DFT (PBEsol) run on Cu2Al3 (P-3m1), +3.6% shear strain between [11-20] and [0001] finished: lowest q = 0 optical phonon frequency ν_opt (minus sign if imaginary) = 126.2 cm^-1
MACE-MPA-0 (machine-learned potential) run on CoNi3In4 (Im-3m) finished: lowest q = 0 optical phonon frequency ν_opt (minus sign if imaginary) = 59.37 cm^-1
DFT-LDA run on MgPd2As (#225) finished: lowest q = 0 optical phonon frequency ν_opt (minus sign if imaginary) = 96.66 cm^-1
DFT (PBEsol) run on spinel MgV2O4 (#227), +2% biaxial strain in the (001) plane (remark: not the ground state) finished: lowest q = 0 optical phonon frequency ν_opt (minus sign if imaginary) = -132.5 cm^-1
HISS run on B2 CoAl (Pm-3m), +3.6% shear strain between [110] and [001] finished: lowest q = 0 optical phonon frequency ν_opt (minus sign if imaginary) = 325.8 cm^-1
DFT (PBEsol) run on AgHg2BS4 (I-4), on the lattice of AgHg2BSe4 finished: lowest q = 0 optical phonon frequency ν_opt (minus sign if imaginary) = 24.11 cm^-1
MACE-MPA-0 (machine-learned potential) run on SrInB2O6 (#148) finished: lowest q = 0 optical phonon frequency ν_opt (minus sign if imaginary) = 91.72 cm^-1
r2SCAN meta-GGA run on MgIr2Sn2 (P-3m1), +1.5% biaxial strain in the (11-20) plane finished: lowest q = 0 optical phonon frequency ν_opt (minus sign if imaginary) = 72.52 cm^-1
vdW-DF3-opt2 run on CsScS2 (#194) finished: lowest q = 0 optical phonon frequency ν_opt (minus sign if imaginary) = 50.74 cm^-1
DFT (PBEsol) run on NiCu2Si (#139) finished: lowest q = 0 optical phonon frequency ν_opt (minus sign if imaginary) = 146.0 cm^-1
r2SCAN meta-GGA run on ZrSi5C6 (#146), on the lattice of TiSi5C6 finished: lowest q = 0 optical phonon frequency ν_opt (minus sign if imaginary) = 150.5 cm^-1, mean electronic dielectric constant ε∞ = 8.284, orientationally averaged refractive index in the long-wavelength limit = 2.878, extraordinary minus ordinary refractive index = 0.051
PET-OMAD-S (machine-learned potential) run on MgAg2Cu (#139), +2.4% biaxial strain in the (110) plane finished: lowest q = 0 optical phonon frequency ν_opt (minus sign if imaginary) = 79.23 cm^-1